Computed values

compound; symmetry; system; functional; remark; surface energy γ [J/m2]
(10-10)-oriented Y3As5O12 surface; R3, No. 146; -; DFT (r2SCAN); -; 0.7
FeNiPt6; P4/mmm; (112) surface; DFT (r2SCAN); -; 1.8
(010)-oriented MgNb2O4 surface; Pbcm, No. 57; top layer a half layer of Mg, then 2 O; DFT (r2SCAN); -; 1.5
ScPo; P63/mmc; (10-12) surface; DFT (PBEsol); -; 0.7
(10-11)-oriented Ta3AlC2 MAX phase surface; -; -; r2SCAN+rVV10; -; 2.9
(001)-oriented BaAl2Si2 surface; Pnma, No. 62; top layer Ba, then Si; DFT (r2SCAN); -; 0.8
potassium hexafluorogermanate (K2GeF6); P63mc, No. 186; (11-20) surface; DFT (r2SCAN); -; 0.3
(116)-oriented CuGa2AsS2 surface; I-4m2, No. 119; -; DFT (r2SCAN); -; 0.5
(001)-oriented CuGa3As2Se2 surface; P-4m2, No. 115; top layer a half layer of Cu, then Se; DFT (r2SCAN); -; 0.3
Co2TaGa; Fm-3m; (110) surface, ending in Co2TaGa over Co2TaGa; DFT (r2SCAN); -; 2.6
(10-11)-oriented Ag2CuAl2 surface; R-3m, No. 166; slab thickness = 9.9 Å; HISS; doubtful: it includes the strain energy of another functional's geometry; 1.0
Sc2Se3; P21/m; (010) surface, 5.7 Å film; mBEEF; doubtful: it includes the strain energy of another functional's geometry; 0.8
(100)-oriented MgZn3S4 surface; P-43m, No. 215; -; r2SCAN+rVV10; -; 0.9
(001)-oriented ThP2 surface; Pnma, No. 62; top layer ThP, then P; DFT (r2SCAN); -; 1.0
(111)-oriented AgGe3Te4 surface; Pm, No. 6; -; r2SCAN+rVV10; -; 0.4
Ba4P2S; I-42d; (112) surface; DFT (r2SCAN); -; 0.6
(001)-oriented ThMn2B2 surface; I4/mmm, No. 139; -; DFT (r2SCAN); -; 2.1
(010)-oriented NaSr4GaAs2Te3 surface; Cccm, No. 66; -; r2SCAN+rVV10; -; 0.4
(110)-oriented MgZn2O3 surface; C2221, No. 20; slab thickness = 8.6 Å; hybrid DFT (HSE06); -; 1.9
(114)-oriented MnFeNi2B4 surface; Imm2, No. 44; -; DFT (r2SCAN); -; 2.3
uranium trioxide (UO3); Pnma, No. 62; (010) surface, alt. termination; DFT (r2SCAN); -; 0.9
(111)-oriented YNiAlSi surface; Cmcm, No. 63; treated as non-magnetic; DFT (r2SCAN); -; 1.5
lead sulfite (PbSO3); P21/m, No. 11; (010) surface, slab thickness = 8.0 Å; DFT (r2SCAN); -; 0.5
TiTe4; P4/mcc; (332) surface; r2SCAN+rVV10; perhaps lowered by a distortion; 0.4